Computed values

## triclinic C10H10F2S2 in P-1
r²SCAN+rVV10 results
unit-cell volume: 480.0 Å³
number of atoms in the cell: 48

## rhombohedral Bi3SbTe6 in R3m
PBE+D3(BJ) results
unit-cell volume (hexagonal axes): 992.2 Å³
number of atoms in the cell: 30

## B1 SrTe
hybrid DFT (HSE06) results
unit-cell volume (Z = 4): 300.6 Å³

## tetragonal CsRh14Te2 in P4/mmm
r²SCAN+rVV10 results
unit-cell volume (Z = 1): 293.4 Å³

## Mg3PN in Pm-3m
DFT (r2SCAN) results
unit-cell volume: 71.55 Å³
number of formula units Z: 1

## trigonal CdI in P-3m1
r²SCAN+rVV10 results
unit-cell volume: 148.2 Å³
number of atoms in the cell: 4

## wurtzite AlSb in P6_3mc
r²SCAN+rVV10 results
unit-cell volume: 116.8 Å³
number of formula units Z: 2

## tetragonal SnSe2 in P4_2/mnm
DFT (PBEsol) results
unit-cell volume (6 atoms): 164.7 Å³
volume per atom: 27.45 Å³

## rhombohedral MgTi2H7 in R-3m
DFT (PBE) results
unit-cell volume (hexagonal axes, 30 atoms): 202.8 Å³

## monoclinic Fe2PtCoNi5 in Cm
MACE-MPA-0 (machine-learned potential) results
unit-cell volume: 212.3 Å³
number of atoms in the cell: 18
volume per atom: 11.79 Å³

## tetragonal Y2PBi in P4/nmm
rMS-RPBEl results
unit-cell volume (8 atoms): 246.5 Å³

## tetragonal Zr2RuGe2 in P4/mbm
DFT (r2SCAN) results
unit-cell volume (10 atoms): 174.7 Å³